DFT results

Ba2LaRhO6 (Fm-3m); r²SCAN; T_Curie: 247 K; magnetic transition temperature (MFA): 313 K; TCW: 313 K; width of the magnon spectrum: 112 meV